Calculated properties

Compound	Space group	Method	Result
cadmium sulfide (CdS)	P6_3mc, no. 186	MACE-MPA-0 (machine-learned potential)	unit cell volume (Z = 6) 315.7 Å³; volume per atom 26.31 Å³
iridium tetrafluoride (IrF4)	Fdd2, no. 43	PBEsol	conventional cell volume 523.0 Å³; number of atoms in the cell 40
chalcopyrite silver gallium sulfide	-	PET-OMat-S (machine-learned potential)	volume of the unit cell 353.8 Å³; number of atoms in the cell 16
RbTlMnBr4	P21/m	r2SCAN+U+rVV10	cell volume (Z = 2) 476.3 Å³; volume per atom 34.02 Å³
CaMgSn	Pnma	r2SCAN	unit cell volume 322.3 Å³; number of formula units Z 4
CrB-type AlZr	Cmcm, no. 63	PET-OMat-S (machine-learned potential)	conventional cell volume (Z = 4) 158.0 Å³
Al2Ga2B3N7	R3m, no. 160	MACE-MPA-0 (machine-learned potential)	cell volume (hexagonal axes) 367.7 Å³; number of formula units Z 3
TiYF6	Fm-3m, no. 225	PBEsol	volume of the conventional unit cell 560.7 Å³; number of formula units Z 4; volume per atom 17.52 Å³